Calculated properties

Within DFT (r2SCAN), the 99Ru Mössbauer spectrum of FeRuRhGa [F-43m] is found to have an isomer shift at Ru nuclei with respect to a metallic Ru absorber of -0.49 mm/s and a nuclear quadrupole coupling constant of ruthenium of 0.00 mm/s.

The 99Ru Mössbauer spectrum of erbium ruthenate [Fd-3m] was studied in DFT (r2SCAN), where its isomer shift at Ru nuclei with respect to a metallic Ru absorber equals -0.24 mm/s, its nuclear quadrupole coupling constant of ruthenium equals -1.17 mm/s, its electric field gradient V<sub>zz</sub> at Ru equals -15.1 ×10²¹ V/m² and its asymmetry parameter of the electric field gradient at Ru equals 0.05.

The 99Ru Mössbauer spectrum of Ru2MnGe [P4/mmm] was studied in DFT (r2SCAN), where its isomer shift at Ru nuclei with respect to a metallic Ru absorber equals -0.43 mm/s, its nuclear quadrupole coupling constant of ruthenium equals 0.19 mm/s, its electric field gradient V<sub>zz</sub> at Ru equals 2.42 ×10²¹ V/m² and its asymmetry parameter of the electric field gradient at Ru equals 0.43.

Within DFT (r2SCAN), the 99Ru Mössbauer spectrum of PtRh<sub>2</sub>Ru [P4/mmm] is found to have an isomer shift at Ru nuclei with respect to a metallic Ru absorber of 0.00 mm/s, a nuclear quadrupole coupling constant of ruthenium of -0.13 mm/s, an electric field gradient V<sub>zz</sub> at Ru of -1.73 ×10²¹ V/m² and an asymmetry parameter of the electric field gradient at Ru of 0.00.